Simulation summary

| formula | space group | method | result |
|---|---|---|---|
| ZrAl2Si | I4/mmm, No. 139 | TM | unit-cell volume 131.1 Å³; number of formula units Z 2 |
| Bi6O8S | R-3, No. 148 | GGA-PBEsol | volume of the conventional unit cell (hexagonal axes) 782.9 Å³; number of atoms in the cell 45 |
| PbSn2Po3 | I4/mmm, No. 139 | r2SCAN+rVV10 | cell volume V (Z = 2) 415.6 Å³ |
| Zr4CuHg | P4/mmm, No. 123 | GGA-PBE | conventional cell volume (6 atoms) 125.8 Å³ |
| In2AlSb3 | Cmc21 | GGA-PBEsol | unit cell volume (24 atoms) 614.1 Å³ |
| FeI2 | P-3m1, No. 164 | HSEsol | unit cell volume (Z = 1) 97.20 Å³ |
| CuAsSe4 | C2/m, No. 12 | GGA-PBEsol | unit cell volume 232.1 Å³; number of atoms in the cell 12 |
| Ag2Zn2TeO6 | C2/m, No. 12 | r²SCAN | cell volume V (Z = 2) 306.2 Å³ |
| Y4NiS3 | P2/c | r²SCAN | cell volume V (Z = 2) 345.3 Å³; volume per atom 21.58 Å³ |
| MnCoF4 | Cmmm, No. 65 | GGA-PBEsol | unit-cell volume (Z = 2) 144.5 Å³ |
| BaSb2O6 | C2/m | MACE-MPA-0+D3(BJ) (machine-learned potential) | volume of the unit cell (18 atoms) 294.6 Å³ |
| C15 GdFe2 | Fd-3m | GGA-PBEsol | unit cell volume 361.0 Å³; number of atoms in the cell 24 |